First-principles data

Compound, Symmetry, Case, Theory, Thermal expansion anisotropy (α_max − α_min along the cell axes) from 300 K to 1600 K in MD with a universal potential [ppm/°C]
Sc₆C₃N₁₀, "C2/m, No. 12", temperature: 1600, PET-MAD, 8.3